[r2SCAN meta-GGA] monoclinic PbCuAsS₄ in C2: unit-cell volume = 1002 Å³, number of formula units Z = 6
[DFT (PBEsol)] triclinic Ga₄In₂N₂SbAs₃ in P1: unit cell volume (12 atoms) = 247.4 Å³
[DFT-LDA] orthorhombic Cu₂S (copper sulfide) in Cmcm: cell volume = 180.8 Å³, number of atoms in the cell = 12
[DFT-LDA] rhombohedral intermetallic Ta₃Mo₃Co₇ in R3m: conventional cell volume (hexagonal axes, Z = 3) = 483.4 Å³, volume per atom = 12.40 Å³
[r2SCAN meta-GGA] V in Im-3m: unit cell volume = 26.95 Å³, number of atoms in the cell = 2
[PET-OMAD-S (machine-learned potential)] rhombohedral KNbO₃ in R3m: unit cell volume (hexagonal axes, 15 atoms) = 193.0 Å³, volume per atom = 12.86 Å³
[r2SCAN meta-GGA] monoclinic LiYI₄ (lithium yttrium iodide) in P2/m: unit cell volume (6 atoms) = 235.7 Å³
[rVV10] SnPt2S2Te2Se2 in Cm: conventional cell volume (Z = 2) = 434.6 Å³
[DFT-LDA] alpha-NbPd₃: unit cell volume (Z = 2) = 116.9 Å³
[DFT (PBEsol)] LuScMn4C4 in F222: conventional cell volume (Z = 4) = 425.8 Å³
[DFT (PBEsol)] monoclinic intermetallic MoFe₃Co in Cm: volume of the conventional unit cell (Z = 2) = 117.5 Å³, volume per atom = 11.75 Å³
[GFN1-xTB (tight binding)] NaC12 in P6/mmm: cell volume = 120.1 Å³, number of atoms in the cell = 13